Crystal  Space group  Case  Theory  Result
Zn8TeSe7  F-43m  -  r2SCAN  Fröhlich coupling constant αh 0.81; electron Fröhlich coupling constant 0.37
ThCr2Si2-type KNi₂Se₂  #139  -  r2SCAN  site-projected magnetic moment of Ni 0.97 Bohr magnetons; site-projected magnetic moment of Se 0.15 Bohr magnetons
As₂BaGe₆In₂(112̄0)  #194  -  r2SCAN  work function Φ 4.15 eV
LaNb2O6Cl  Pnma  -  HSE06  calculated bandgap energy 4.15 eV
anti-CdI2-type OTi₂  -  sheared by +4.5% between the [112̄0] and [11̄00] axes  HSE06  density of electronic states g(E) within roughly 0.2 eV on either side of the Fermi level 0.249 states/eV per atom; avg. Fermi velocity vF 5.098 10⁵ m/s; elastic strain energy 9.852 meV per atom; shear stress σs 5.943 GPa
Fr4PoSe  P4/mmm  -  HSE06  calculated smallest valence-to-conduction band separation at the same k-point 1.82 eV; calculated band-gap energy (incl. SOC) 1.41 eV; calculated direct band gap with SOC 1.41 eV
Rb2Nd2PaSe6  C2/m  -  r2SCAN+rVV10  Pa-site m_spin magnitude (incl. SOC, excl. 4f moments) 0.95 Bohr magnetons; total spin magnetization (SOC included, 4f moments excluded) 0.94 μB per formula unit
MgNiGe2O6  C2/c  at 300 K  r2SCAN+U  intragranular κ_lat along the a axis (grain size 100 nm) 4.4 W m-1 K-1; lattice thermal conductivity along the b axis within a single 100 nm grain 3.6 W m-1 K-1; intragrain lattice thermal conductivity along c for a grain size of 100 nm 6.4 W m-1 K-1
alpha-CdO₄S  -  -  PBEsol  calculated smallest valence-to-conduction band gap at the same k-point 3.489 eV
GaNb  #63  -  PBEsol  lowest optical-branch frequency at the BZ center (negative for an imaginary mode) 95.71 cm-1; electron-phonon coupling strength λ 0.174; electronic MFP λe (T = 300 K) 13.77 nm
LiSSbSe  #9  -  r2SCAN  electron effective mass 0.10 m0
AgCuHgSe₄Si  #82  holes  HSE06 + spin-orbit coupling  Seebeck coefficient S at T = 600 K and doping concentration 1e+18 cm⁻³ 661 uV/K; Seebeck coefficient S at T = 600 K and doping concentration 1e+19 cm⁻³ 464 uV/K; Seebeck coefficient S at T = 600 K and doping concentration 1e+20 cm⁻³ 278 uV/K; Seebeck coefficient S at T = 600 K and doping concentration 1e+21 cm⁻³ 138 uV/K